According to r²SCAN, BeHg2Zn2Se5 (space group R3m) has a Debye temperature from elastic wave velocities of 209.8 K.
At the HSE06 level, NiZrTi2 (space group No. 123) shows a Debye temperature from elastic wave velocities of 400.9 K.
According to HSE06, Sr3CaAu2P2 (space group Cm) has a Debye temperature from elastic wave velocities of 184.1 K.
At the PBEsol level, CsRhS2 (space group R-3m) shows a Debye temperature from elastic wave velocities of 312.4 K.
According to r²SCAN, ZnNa2GeSe4 (space group No. 7) has a Debye temperature from elastic wave velocities of 167.7 K.
At the r²SCAN level, Pt3Mo (space group No. 221) shows a Debye temperature from elastic wave velocities of 328.0 K.
According to MACE-MPA-0 (machine-learned potential), ZrCaSiGeO7 (space group No. 1) has a Debye temperature from elastic wave velocities of 530.7 K.
At the PBEsol level, Cu3Co (space group No. 221) shows a Debye temperature from elastic wave velocities of 381.5 K.
At the PBEsol level, ordered Li3Sb0.5As0.5 (space group No. 164) (2 + 2 superlattice) shows a Debye temperature from elastic wave velocities of 387.9 K.
According to PBEsol, Cs2AuBr (space group P4/mmm) has a Debye temperature from elastic wave velocities of 122.4 K.
At the PBEsol level, La4PAsBiSb (space group No. 10) shows a Debye temperature from elastic wave velocities of 240.8 K.
At the PBEsol level, Ru2ScBP (space group No. 63) (on the lattice of YRu2BP) shows a Debye temperature from elastic wave velocities of 399.4 K.